Calculated properties

crystal; symmetry; method; result
BaMgAlSi2; I-4m2; DFT (r2SCAN); "field gradient Vzz (Si) -4.93 ×10²¹ V/m²; field gradient's asymmetry (Si) 0.72"
trigonal LaHfTaO6; P-31c, trigonal; DFT (r2SCAN); "field gradient Vzz (La) -2.03 ×10²¹ V/m²; field gradient's asymmetry (La) 0.00; quadrupole coupling size (La) 10.1 MHz; highest NQR line (La) 2.16 MHz; field gradient Vzz (Hf) 10.8 ×10²¹ V/m²; field gradient's asymmetry (Hf) 0.00"
monoclinic Sr3GaSb; C2/m, monoclinic; r²SCAN+rVV10; "field gradient Vzz (Ga) -2.71 ×10²¹ V/m²; field gradient's asymmetry (Ga) 0.22; quadrupole coupling size (Ga) 11.2 MHz; highest NQR line (Ga) 5.66 MHz; field gradient Vzz (Sb) 6.98 ×10²¹ V/m²; field gradient's asymmetry (Sb) 0.39"
rhombohedral Be2(BO3)F; R-3c, rhombohedral; DFT (r2SCAN); "field gradient Vzz (Be) 0.159 ×10²¹ V/m²; field gradient's asymmetry (Be) 0.00; quadrupole coupling size (Be) 0.204 MHz; highest NQR line (Be) 0.102 MHz; field gradient Vzz (B) 2.61 ×10²¹ V/m²; field gradient's asymmetry (B) 0.00"
Ba3LuIr2O9; P63/mmc; DFT (r2SCAN); "field gradient Vzz (Lu) 2.71 ×10²¹ V/m²; field gradient's asymmetry (Lu) 0.00; quadrupole coupling size (Lu) 229 MHz; highest NQR line (Lu) 49.0 MHz"
ZrZnGa; P-6m2; DFT (r2SCAN); "field gradient Vzz (Zr) -9.38 ×10²¹ V/m²; field gradient's asymmetry (Zr) 0.00; quadrupole coupling size (Zr) 39.9 MHz; highest NQR line (Zr) 12.0 MHz; field gradient Vzz (Zn) 2.22 ×10²¹ V/m²; field gradient's asymmetry (Zn) 0.00"
orthorhombic RuIrGaAl; Pmmm, orthorhombic; DFT (r2SCAN); "field gradient Vzz (Ru) -4.41 ×10²¹ V/m²; field gradient's asymmetry (Ru) 0.27; quadrupole coupling size (Ru) 49.1 MHz; highest NQR line (Ru) 14.5 MHz; field gradient Vzz (Ga) -1.84 ×10²¹ V/m²; field gradient's asymmetry (Ga) 0.13"
tetragonal La2RhIr3Sn4; P-4m2, tetragonal; DFT (r2SCAN); "field gradient Vzz (La) 6.15 ×10²¹ V/m²; field gradient's asymmetry (La) 0.18; quadrupole coupling size (La) 30.6 MHz; highest NQR line (La) 6.54 MHz; field gradient's asymmetry (Rh) 0.00"
orthorhombic Cs3CuSn4; Pmmn, orthorhombic; DFT (r2SCAN); "field gradient Vzz (Cu) -6.76 ×10²¹ V/m²; field gradient's asymmetry (Cu) 0.12; quadrupole coupling size (Cu) 36.0 MHz; highest NQR line (Cu) 18.0 MHz"
Rb2KTl3Cl6; C2/m; r²SCAN+rVV10; "field gradient Vzz (Rb) -0.56 ×10²¹ V/m²; field gradient's asymmetry (Rb) 0.26; quadrupole coupling size (Rb) 1.82 MHz; highest NQR line (Rb) 0.920 MHz; field gradient Vzz (K) -0.50 ×10²¹ V/m²; field gradient's asymmetry (K) 0.54"
V2W; Fd-3m; DFT (r2SCAN); "field gradient Vzz (V) 1.44 ×10²¹ V/m²; field gradient's asymmetry (V) 0.00; quadrupole coupling size (V) 1.81 MHz; highest NQR line (V) 0.389 MHz; field gradient Vzz (W) 0.00 ×10²¹ V/m²"
orthorhombic MgNiSi2O6; Pbca, orthorhombic; r²SCAN+U; "field gradient Vzz (Mg) 0.47 ×10²¹ V/m²; field gradient's asymmetry (Mg) 0.82; quadrupole coupling size (Mg) 2.25 MHz; highest NQR line (Mg) 0.614 MHz; field gradient Vzz (Ni) -9.03 ×10²¹ V/m²; field gradient's asymmetry (Ni) 0.26"
monoclinic Nb2PdSn; P2_1/m, monoclinic; DFT (r2SCAN); "field gradient Vzz (Pd) 4.80 ×10²¹ V/m²; field gradient's asymmetry (Pd) 0.86; quadrupole coupling size (Pd) 76.6 MHz; highest NQR line (Pd) 20.7 MHz; field gradient Vzz (Sn) -13.6 ×10²¹ V/m²; field gradient's asymmetry (Sn) 0.52"
cubic Ca4AgIn12; Im-3m, cubic; DFT (r2SCAN); "field gradient Vzz (Ca) 1.19 ×10²¹ V/m²; field gradient's asymmetry (Ca) 0.00; quadrupole coupling size (Ca) 1.18 MHz; highest NQR line (Ca) 0.252 MHz; field gradient Vzz (Ag) 0.00 ×10²¹ V/m²"
monoclinic PtAsSe4; C2/m, monoclinic; r²SCAN+rVV10; "field gradient Vzz (As) 4.42 ×10²¹ V/m²; field gradient's asymmetry (As) 0.58; quadrupole coupling size (As) 33.2 MHz; highest NQR line (As) 17.5 MHz"
monoclinic NaPb2ScCl8; P2/m, monoclinic; r²SCAN+rVV10; "field gradient Vzz (Na) 0.47 ×10²¹ V/m²; field gradient's asymmetry (Na) 0.18; quadrupole coupling size (Na) 1.17 MHz; highest NQR line (Na) 0.589 MHz; field gradient Vzz (Pb) 6.61 ×10²¹ V/m²; field gradient's asymmetry (Pb) 0.97"